First-principles data

Task: estimate the PBEsol result for Mg₂Ni₃N in No. 166.
Answer: cell volume (hexagonal axes, Z = 3) 204.9 Å³

Q: What does PBEsol give for thortveitite-type yttrium disilicate?
A: The cell volume is 285.1 Å³, the number of formula units Z is 2 and the volume per atom is 12.96 Å³.